Simulation summary

PtNi2Se4 [P-1] by r2SCAN meta-GGA → Ni 3d orbital occupancy per atom 8.7, band center ε_3d − EF of occupied Ni states -2.12 eV, Pt 5d orbital occupancy per atom 8.6, band center ε_5d − EF of occupied Pt states -4.06 eV, Se 4p orbital occupancy per atom 4.4, band center ε_4p − EF of occupied Se states -4.31 eV
SrCaMg2Bi4 [I4mm] by r2SCAN+rVV10 → Mg–Bi nearest-neighbor distance 2.96 Å, first-neighbor distance r(Bi–Bi) 3.23 Å, Ca–Bi nearest-neighbor distance 3.38 Å, Sr–Bi nearest-neighbor distance 3.52 Å
CuTiPSe5 [P-1], interstitial Ti, in the growth that favours it most by r2SCAN+rVV10 with HSE06 band edges (remark: further charges may be stable) → formation energy at the VBM for charge state +4 2.65 eV, formation energy at the VBM for charge state +3 2.39 eV
Zn3Cu3Ni2 [Pmmm] by r2SCAN meta-GGA → plasma energy 6.03 eV, rms electron group velocity at EF 6.33 ×10⁵ m/s, ρ0 × λ 9.62 ×10⁻¹⁶ Ω m², minimum plasma frequency 5.03 eV, maximum plasma energy ħω_p 6.81 eV, resistivity–mean free path product along the best axis 8.38 ×10⁻¹⁶ Ω m²
FeMnSc2CGe2 [Cm] by PBEsol+DMFT → largest long-lived d-shell local moment in the paramagnetic state 0.766 Bohr magnetons, max. instantaneous d moment 2.059 Bohr magnetons, mass enhancement m*/m 1.544
Ta3WSe2S6 [Imm2] by r2SCAN, from the optical spectrum → plasma frequency of the Drude term 2.48 eV
Ti2Pd3Zn [P4mm] by r2SCAN meta-GGA → ⟨q_Bader⟩(Ti) 1.51 e, ⟨q_Bader⟩(Pd) -0.96 e, ⟨q_Bader⟩(Zn) -0.14 e
SnPa2CoO8 [Cmmm] by r2SCAN+U → Co 3d orbital occupancy per atom 7.1, barycentre of the filled part of the Co 3d band referenced to the valence band edge Ev -2.45 eV, Pa 6d orbital occupancy per atom 1.5, barycentre of the filled part of the Pa 6d band referenced to the valence band edge Ev -3.32 eV, Pa 5f orbital occupancy per atom 1.5, barycentre of the filled part of the Pa 5f band referenced to the valence band edge Ev -1.91 eV
GaRh2CaP [I4mm] by r2SCAN meta-GGA → abs. cross section per particle volume (small sphere in water, 400–700 nm) 17 μm²/μm³, abs. cross section per particle volume (small sphere in water, 700–1350 nm) 6.7 μm²/μm³
tetragonal MgF2 by DD-RSH-CAM → calculated band gap Eg 14.3 eV [expt.: optical gap = 11.8 eV (single crystal)]
ordered Mg0.75Zn0.25O [Cmmm] by r2SCAN meta-GGA → bulk modulus B0 173 GPa
FeNi4Al6 [Immm], double counting: fixed, bands: pbesol, kelvin: 600 by PBEsol+DMFT at 600 K with a fixed double counting → proportion of states on the magnetic ions at the poorer edge of the DMFT band gap, defined as 0 if the gap is absent or set by a broad band 0.00 %